DFT results

DFT-r2SCAN run on monoclinic Zr8Ir3Rh3Co2 (space group #8) finished: conventional cell volume = 567.2 Å³, number of atoms in the cell = 32
DFT-r2SCAN run on FeNi5Pt8In2 (space group Fmmm) finished: conventional cell volume (Z = 4) = 913.8 Å³, volume per atom = 14.28 Å³
DFT-r2SCAN run on monoclinic K3RbAg2Bi2 (space group #6) finished: conventional cell volume = 294.6 Å³, number of formula units Z = 1
PET-OMat-S (machine-learned potential) run on orthorhombic Na2ZnBr4 (space group #62) finished: conventional cell volume = 879.2 Å³, number of formula units Z = 4
r2SCAN+D4 run on LaSiC6 (space group P-1) finished: conventional cell volume (Z = 10) = 979.2 Å³, volume per atom = 12.24 Å³
DFT-PBE run on orthorhombic Ga3Al2As4Sb (space group #44) finished: conventional cell volume (20 atoms) = 497.0 Å³, volume per atom = 24.85 Å³
DFT-r2SCAN run on orthorhombic HgCd3O4 (space group #31) finished: conventional cell volume = 265.4 Å³, number of formula units Z = 2
DFT-r2SCAN run on KMo(CO3)2 (space group R-3) finished: conventional cell volume (hexagonal axes) = 386.1 Å³, number of formula units Z = 3, volume per atom = 12.87 Å³
AM05 run on tetragonal NbOF2 (space group #123) finished: conventional cell volume (Z = 1) = 63.81 Å³
DFT-PBEsol run on tetragonal PbTiO2Te (space group #123) finished: conventional cell volume (Z = 1) = 90.47 Å³
r2SCAN+D4 run on tetragonal LaCuOTe (lanthanum copper oxytelluride) (space group #129) finished: conventional cell volume = 161.5 Å³, number of atoms in the cell = 8
DFT-r2SCAN run on cubic LaCu3Ti4O12 (space group #204) finished: conventional cell volume (40 atoms) = 415.6 Å³